Computed values

When Cd2SSe [P-4m2] is calculated with PBE+D3, the volume is 26.6 Å³/atom. When Hg₄TeSe₃ [P4̄3m, No. 215] is calculated with PBE0, the calculated band gap is 0.00 eV. We ran DFT-PBEsol on GaAl2N3 [I-4m2] (remark: without LO-TO splitting) and found that its highest zone-center phonon frequency is 765 cm-1. We ran DFT-PBE on ZnMgGeO₄ [C2/m, No. 12] and found that its static dielectric constant is 13.8.